DFT results

When Sn7Nb12O44(100) surface in P-1, No. 2 is calculated with DFT (r2SCAN), the γ_surf is 1.13 J/m². When La4AuN2 in Cmcm, No. 63 is calculated with DFT (r2SCAN), the crystal binding energy relative to isolated atoms is 5.18 eV atom⁻¹, the mass density is 7.77 g/cm^3 and the DFT+SOC formation energy is -1.090 eV atom⁻¹. We ran DFT (r2SCAN) on Zn3SiAs4 in Pmn21 and found that its 3d-projected local density of states at the Fermi level per eV per zinc atom is 0.042, its 3p-projected local density of states at the Fermi level per eV per silicon atom is 0.079, its 4s-projected local density of states at the Fermi level per eV per arsenic atom is 0.009 and its 4p-projected local density of states at the Fermi level per eV per arsenic atom is 0.80. We ran DFT (LDA) on delta-tungsten mononitride in P-6m2, No. 187 (+1.5% [0001] uniaxial strain) and found that its DOS within ~0.2 eV of EF is 0.499 states/eV per atom, its avg. Fermi velocity vF is 7.333 10⁵ m/s, its E(ε) − E(0) is 3.544 meV per atom and its uniaxial tensile stress (negative in compression) is 8.006 GPa. We ran r2SCAN+rVV10 with HSE06 band edges on P42/mnm TaO2(100) on P-3m1 SrMg2As2(0001) (remark: this method failed a lab check: a barrier's change between two metals on one substrate) and found that its n-type Schottky barrier height is 1.14 eV and its p-type Schottky barrier height is 0.72 eV. When Si2S5 in Cmcm, No. 63 is calculated with r2SCAN+rVV10, the net spin moment is 0.00 μB/atom. We ran DFT (PBEsol) on Li2TlAsS4 in I-42m, No. 121 and found that its volume is 21.7 A^3/atom. We ran DFT (PBEsol) on Nb2V3Mo in R-3m, No. 166 (in the unit cell of Nb2Cr3Mo) and found that its DOS within ~0.2 eV of EF is 0.758 states/eV per atom. We ran hybrid DFT (HSE06) on BaSrAg2Sb2 in P-3m1, No. 164 and found that its calculated electronic band gap is 0.46 eV. When vulcanite copper monotelluride in Pmmn, No. 59 (biaxially strained by +1.5% in the (001) plane) is calculated with r2SCAN+D3(BJ), the longest Te bond length in the first coordination shell is 2.680 Å and the out-of-plane strain normal to (001) is -1.485 %. When Ho2Te5O13 in P-1, No. 2 is calculated with r2SCAN+rVV10 (remark: 4f levels left out), the E_exf per unit area is 48.0 meV Å⁻², the isolated-layer ionization energy IE (work function if metallic) is 5.82 eV, the calculated ΔE (lowest direct gap − fundamental gap, free-standing 1L) is 0.04 eV, the calculated band gap increase from bulk to freestanding monolayer is 0.19 eV and the ΔE_vac across an isolated layer is 0.00 eV. When CsFeP2O7 (cesium iron pyrophosphate) in P2_1/c, No. 14 is calculated with r2SCAN+U, the elastic constant C44 is 33.7 GPa, the elastic constant C55 is 43.0 GPa, the elastic constant C66 is 53.5 GPa, the elastic constant C15 is -1.6 GPa, the elastic constant C25 is 3.5 GPa and the elastic constant C35 is 2.4 GPa. When Ca2Al(OH)6Br·2H2O in P-1, No. 2 is calculated with r2SCAN+rVV10, the magnitude of e²qQ/h at the Al site is 0.498 MHz, the frequency of the uppermost Al NQR line is 0.137 MHz, the principal component of the electric field gradient at the bromine site is 8.26 ×10²¹ V/m², the η of the EFG at Br is 0.73, the magnitude of e²qQ/h at the Br site is 61.7 MHz and the frequency of the uppermost Br NQR line is 33.4 MHz. When Ti4Zn in I4/mmm (+2.4% biaxial strain in the (100) plane, other dimensions held) is calculated with hybrid DFT (HSE06), the DOS within ~0.2 eV of EF is 0.779 states/eV per atom, the E(ε) − E(0) is 16.77 meV per atom and the avg. in-plane stress (+ = tension) is 6.302 GPa. We ran r2SCAN+U+rVV10 on Mn2BrCl3 in C2/m, No. 12 and found that its volume is 24.0 A^3/atom. When CaLaRu2Sn2 in P4mm, No. 99 is calculated with DFT (r2SCAN), the shortest Ru–Sn bond length is 2.68 Å, the shortest Ca–Ru bond length is 3.08 Å and the shortest La–Ru bond length is 3.09 Å. We ran DFT (r2SCAN) on SrNd3Os4Si12(210) surface in Imm2, No. 44 and found that its work function φ is 4.09 eV. We ran G₀W₀@r2SCAN on K2Ca3Br8 in C2/m, No. 12 and found that its lowest direct QP gap from one-shot GW starting from r2SCAN is 7.72 eV and its ΔEg (direct minus fundamental, G0W0 from r²SCAN) is 0.09 eV. When CaY2IrO6 in P2_1/c, No. 14 is calculated with DFT (r2SCAN), the site-averaged Ir spin moment (incl. induced contributions) is 1 Bohr magnetons. We ran DFT (r2SCAN) on Y6SbP3Se2 in C2/m and found that its average Bader charge of Y is 1.80 e, its average Bader charge of Sb is -1.74 e, its average Bader charge of P is -2.01 e and its average Bader charge of Se is -1.50 e. We ran BEEF-vdW, on RPBE's structures on the (100) surface of Ti2Se in Pnnm and found that its ΔE_ads of H* (DFT, BEEF-vdW) is -1.22 eV. When Mg3Au2In4 in C2/m, No. 12 is calculated with DFT (PBEsol), the volume is 22.1 A^3/atom. When Sr3Pt2Ga4 in C2/m, No. 12 is calculated with DFT (r2SCAN), the calculated band gap with SOC is 0.00 eV. We ran r2SCAN + spin-orbit coupling on CaYCo4P4 in P4/mmm, No. 123 and found that its spin-only magnetisation is 0.26 T. When N at the Se position in Cu2CdSiSe2S2 in C2, No. 5 is calculated with r2SCAN with HSE06 band edges (remark: further charges may be stable), the unpaired-spin count for q = 0 is 1 and the unpaired-spin count for q = -1 is 0.00. When conduction-band electrons in LiAs (lithium monoarsenide) in P2_1/c, No. 14 is calculated with r2SCAN + spin-orbit coupling (remark: The undoped crystal's own electrons and holes change the coefficient by 10 μV/K or more up to 10¹⁸ per cm³ at 600 K and up to 10¹⁹ at 900 K, and the second set's often at heavier doping and lower temperature too. Those values hang on the gap, and on giving electrons and holes the same relaxation time. r2SCAN usually makes a gap too narrow. HSE06 gives these bands a gap of 0.98 eV), the Seebeck coefficient α for a doping density of 1e+18/cm³ at room temperature is -485 μV/K, the Seebeck coefficient α for a doping density of 1e+19/cm³ at room temperature is -290 μV/K, the Seebeck coefficient α for a doping density of 1e+20/cm³ at room temperature is -117 μV/K and the Seebeck coefficient α for a doping density of 1e+21/cm³ at room temperature is -51 μV/K. When electrons in Sn3TeSeS in P21/m is calculated with r2SCAN + spin-orbit coupling (remark: The undoped crystal's own electrons and holes change the coefficient by 10 μV/K or more up to 10¹⁸ per cm³ at 600 K and up to 10¹⁹ at 900 K, and the second set's often at heavier doping and lower temperature too. Those values hang on the gap, and on giving electrons and holes the same relaxation time. r2SCAN usually makes a gap too narrow. HSE06 gives these bands a gap of 0.54 eV), the peak thermoelectric power factor per relaxation time at room temperature is 4.4 ×10¹⁰ W/(m K² s), the peak thermoelectric power factor per relaxation time at 600 K is 15 ×10¹⁰ W/(m K² s) and the peak thermoelectric power factor per relaxation time at 900 K is 29 ×10¹⁰ W/(m K² s). When cubic HfO2 in Fm-3m is calculated with GW (G₀W₀@r2SCAN), the calculated electronic band gap is 5.80 eV. Experiment gives HfO2 (phase not stated) a band gap of 5.68 eV (approximate value). When V3WSe8 in Cm, No. 8 (T/K = 600) is calculated with r2SCAN+rVV10, the 50% thermal conductivity accumulation frequency is 58 cm^-1 and the 90% thermal conductivity accumulation frequency is 106 cm^-1. When CaZnIn2 in Cmcm is calculated with DFT (r2SCAN), the magnitude of e²qQ/h at the Zn site is 3.93 MHz, the frequency of the uppermost Zn NQR line is 1.14 MHz, the principal component of the electric field gradient at the indium site is 6.43 ×10²¹ V/m², the η of the EFG at In is 0.09, the magnitude of e²qQ/h at the In site is 120 MHz and the frequency of the uppermost In NQR line is 20.0 MHz. We ran DFT (PBEsol) on SrSi2-type barium disilicide and found that its isotropic shear modulus μ (Hill approximation) is 35.22 GPa, its E_VRH is 87.91 GPa, its elastic stiffness constant C11 is 89.67 GPa, its elastic stiffness constant C12 is 42.46 GPa, its elastic stiffness constant C44 is 46.05 GPa and its Poisson's ratio from the Hill-averaged bulk and shear moduli is 0.248. When C12H12ClFN2O3 in P-1, No. 2 is calculated with r2SCAN+rVV10, the effective mass of holes at 2° to the bc-plane normal is 1.3 m_e and the mh* (∥ b) is 11 m_e.